Calculations on monoclinic Zr2TaTe6 (zirconium tantalum telluride) [C2/m, no. 12] with r2SCAN+D3(BJ) yield a shortest bond length from Zr to its first coordination sphere of 2.883 Å and a maximum first-shell Zr–neighbour separation r_max of 2.896 Å.